DFT results

compound, space group, case, theory, remark, result
monoclinic CdSrH₂O₂F₂, #6, -, HSE06, -, computed minimum direct band gap 4.958 eV
CaNbO3, Pnma, "neutral O vacancy, site 8d at 0.2 0.54 0.7, O-rich", r²SCAN, -, defect formation energy without geometry optimisation 6.52 eV
La3Zn11, Immm, -, r²SCAN, -, lanthanum 5d density of states at the Fermi energy per eV per lanthanum atom 1.12; lanthanum 4f density of states at the Fermi energy per eV per lanthanum atom 0.10; zinc 3d density of states at the Fermi energy per eV per zinc atom 0.008
Sr2ZnSi2O7, P-421m, -, r²SCAN, signs depend on the cell's orientation, electrooptic constant r41 0.56 pm/V; electrooptic constant r63 0.23 pm/V
YSc5Ru4, P4/mmm, -, r²SCAN, -, compression modulus 102 GPa
rhombohedral MoMg₃O₆, #148, -, r²SCAN, -, highest longitudinal-optic (LO) polar mode frequency 814 1/cm
hexagonal Zn₂NiZr₆, #189, -, r²SCAN, -, "bare plasma frequency ωpl 3.20 eV; √⟨v_F²⟩ 2.98 ×10⁵ m/s; product of resistivity and mean free path 15.8 ×10⁻¹⁶ Ω m²; minimum plasma energy ħω_p 2.11 eV; ωp,max 4.67 eV; ρ0λ along the best axis 8.42 ×10⁻¹⁶ Ω m²"
rhombohedral Pb₄SSeTe₂, #160, at 3 GPa, PBEsol, without LO-TO splitting, highest phonon wavenumber at q = 0 (without LO–TO splitting) 202 1/cm
tetragonal Ir₂CaBaSi₂, #99, -, r²SCAN+rVV10, -, reflectivity at 450 nm 34 %; reflectivity at 550 nm 43 %; reflectivity at 633 nm 48 %; reflectivity at 650 nm 49 %
BaCu2S2, Pnma, -, r²SCAN + SOC, -, Seebeck coefficient at zero doping and T = 900 K -250 μV K⁻¹
AgAl3As2Te2, P-4m2, Tb on Ag's site, r²SCAN+rVV10 with HSE06 band edges, further charges may be stable, "N_unpaired (excluding 4f, q = +2) 0.00; N_unpaired (excluding 4f, q = +1) 1"
orthorhombic Sn₂Al₂Ca₂O₉, #60, point defect V_Al, HSE06, -, E(+3/+2) - E_VBM 1.19 eV; E_CBM - E(+3/+2) 3.64 eV; E(+2/+1) - E_VBM 1.20 eV; E_CBM - E(+2/+1) 3.64 eV; E(+1/0) - E_VBM 1.84 eV; E_CBM - E(+1/0) 2.99 eV
defect chalcopyrite Ga₂ZnTe₄, -, -, r²SCAN, -, magnetization M 0.00 μB/atom
RhSeF, P3m1, electrons, HSE06 + SOC, -, Seebeck coefficient at 600 K and a carrier concentration of 1e+18 cm⁻³ -595 μV K⁻¹; Seebeck coefficient at 600 K and a carrier concentration of 1e+19 cm⁻³ -398 μV K⁻¹; Seebeck coefficient at 600 K and a carrier concentration of 1e+20 cm⁻³ -218 μV K⁻¹; Seebeck coefficient at 600 K and a carrier concentration of 1e+21 cm⁻³ -100 μV K⁻¹
Y2PdAg3, Pmm2, -, r²SCAN, "metallic, and in good metals electrons carry most of the heat", ratio of bulk modulus to shear modulus 8.00; compressional wave velocity 3.37 km/s; transverse wave speed cT 1.10 km/s; average elastic wave velocity vm 1.25 km/s; T_Debye 134 K; minimum lattice thermal conductivity κ_min 0.40 W/mK
cubic Re₂WTi(2 2 1) slab, #225, -, r²SCAN, -, surface energy σ 3.67 J/m^2